First-principles data

DFT (PBE) run on WTiO4 (Cmmm) finished: unit cell volume = 132.8 Å³, number of atoms in the cell = 12
DFT (r2SCAN) run on V₃CAs (#63) finished: cell volume V = 239.6 Å³, number of formula units Z = 4